DFT results

ScSeCl [Pmmn, #59] / r²SCAN+rVV10 / volume: 24.7 Å³/atom
Y2NiPtO6 [P21/c] / r²SCAN+U / mean spins with what they induce (Ni): 2 μB
AgMg2AlSe4 [I-42m, #121] / DFT-HSE06 / calculated band gap: 2.91 eV
C8H16Au2N8Ni [C2/m] / r²SCAN+rVV10 / sizes of spin moments (with spin-orbit coupling, Ni): 1.61 μB / net spin moment (with spin-orbit coupling): 2.00 μB per formula unit